DFT results

tetragonal MnFe<sub>2</sub>Pt<sub>2</sub>Ni<sub>5</sub> [No. 123] (+1% axial strain along [100] at fixed cross-section) was studied in GGA-PBEsol, where its average nearest-neighbor distance ⟨d<sub>NN</sub>⟩ equals 2.511 Å, its d<sub>min</sub>(Fe–first shell) equals 2.478 Å and its longest center-to-vertex distance in the Fe coordination polyhedron equals 2.625 Å.
Within GGA-PBEsol, cubic RhCoAl<sub>2</sub> [No. 225] is found to have a frequency of the lowest Γ-point optical mode (negative values denote imaginary frequencies) of 219.0 cm-1.